Simulation summary

Ca2CuAuSb2 in Pm
functional: DFT-r2SCAN
energy above hull: 49 meV/atom
cohesive energy: 3.57 eV/atom
states at Fermi level: 0.02 per eV per atom
unenhanced Sommerfeld coefficient: 0.30 mJ/(mol K²)
density: 6.62 g/cm³
formation energy with spin-orbit coupling: -0.812 eV/atom

Cu2HfSc in P4/mmm
functional: DFT-r2SCAN
energy above hull: 44 meV/atom
cohesive energy: 4.72 eV/atom
states at Fermi level: 0.71 per eV per atom
unenhanced Sommerfeld coefficient: 6.72 mJ/(mol K²)
density: 8.60 g/cm³
formation energy with spin-orbit coupling: -0.182 eV/atom